First-principles data

When MnPdNi6 (P-6m2) is calculated with r2SCAN meta-GGA, the volume of the conventional unit cell is 92.38 Å³ and the number of formula units Z is 1.